Simulation summary

tetragonal Fe-Co-Ga compound Fe5CoGa2 in P4/mmm, no. 123
functional: DFT-r2SCAN
unit cell volume (8 atoms): 96.56 Å³
volume per atom: 12.07 Å³

trigonal Cd5ZnSSe5 in P3m1, no. 156
functional: SevenNet-0 (machine-learned potential)
unit cell volume: 339.6 Å³
number of formula units Z: 1

cubic cesium hexabromoselenate in Fm-3m, no. 225
functional: DFT-PBEsol
unit cell volume: 1217 Å³
number of formula units Z: 4

tetragonal HfZrCB in P4/mmm, no. 123
functional: PET-OMAD-S (machine-learned potential)
unit cell volume (4 atoms): 52.76 Å³

monoclinic calcium copper silicide (Ca3Cu4Si2) in C2/m, no. 12
functional: DFT-r2SCAN
unit cell volume: 350.5 Å³
number of atoms in the cell: 18
volume per atom: 19.47 Å³

Ba2AlGeP in P21/m
functional: PET-OMAD-S (machine-learned potential)
unit cell volume (Z = 2): 295.8 Å³
volume per atom: 29.58 Å³

BaSr3F8 in Pm-3m
functional: DFT (LDA)
unit cell volume (12 atoms): 192.6 Å³

SrCa3Mg4Si4 in P-6m2
functional: DFT-r2SCAN
unit cell volume: 294.7 Å³
number of formula units Z: 1
volume per atom: 24.56 Å³

trigonal GaAlNP in P3m1, no. 156
functional: PET-OMat-S (machine-learned potential)
unit cell volume: 63.70 Å³
number of atoms in the cell: 4
volume per atom: 15.93 Å³

orthorhombic copper(II) tantalate in Pmmm, no. 47
functional: r2SCAN+U
unit cell volume: 851.0 Å³
number of atoms in the cell: 72

monoclinic Sb2AsPO10 in C2, no. 5
functional: PET-OMAD-S (machine-learned potential)
unit cell volume (Z = 2): 368.0 Å³

tetragonal Cr-Pt-Ga compound CrPt2Ga in P4/mmm, no. 123
functional: DFT-HSE06
unit cell volume (Z = 1): 59.39 Å³
volume per atom: 14.85 Å³

tetragonal Li2Mn2OSe2 in I4/mmm, no. 139
functional: DFT-r2SCAN
unit cell volume: 232.0 Å³
number of formula units Z: 2
volume per atom: 16.57 Å³

SnTaAsO6 in P312
functional: DFT-HSE06
unit cell volume (9 atoms): 105.8 Å³

monoclinic sodium trihydrogen selenite in P2_1/c, no. 14
functional: RPBE
remark: it relaxed far from the starting structure
unit cell volume (Z = 2): 369.4 Å³
volume per atom: 15.39 Å³

HfNi4Zn in F-43m
functional: DFT-r2SCAN
unit cell volume: 298.8 Å³
number of formula units Z: 4

AcMg2 in P63/mmc
functional: DFT-r2SCAN
unit cell volume (12 atoms): 367.3 Å³
volume per atom: 30.61 Å³

rhombohedral InGa3As3Bi in R3m, no. 160
functional: DFT-PBEsol
unit cell volume (hexagonal axes): 626.8 Å³
number of formula units Z: 3
volume per atom: 26.11 Å³

triclinic cadmium mercury zinc sulfide (CdHg2ZnS4) in P1, no. 1
functional: Stillinger-Weber (force field)
unit cell volume: 378.4 Å³
number of formula units Z: 2
volume per atom: 23.65 Å³

rhombohedral titanium nickel zinc antimonide (TiNi2ZnSb2) in R3m, no. 160
functional: DFT-r2SCAN
unit cell volume (hexagonal axes, 18 atoms): 308.5 Å³
volume per atom: 17.14 Å³

hexagonal rubidium indium thallium selenide (RbIn2TlSe4) in P-6m2, no. 187
functional: DFT-PBEsol
unit cell volume: 217.2 Å³
number of atoms in the cell: 8

tetragonal Ti-Zn compound TiZn in P4/mmm, no. 123
functional: DFT-r2SCAN
unit cell volume: 30.68 Å³
number of formula units Z: 1

orthorhombic mercury cadmium selenide (Hg3CdSe4) in Pmn2_1, no. 31
functional: r2SCAN+rVV10
unit cell volume: 461.9 Å³
number of atoms in the cell: 16

hexagonal Zr-Mn-Sn compound Zr6MnSn2 in P-62m, no. 189
functional: r2SCAN+rVV10
unit cell volume (Z = 1): 191.5 Å³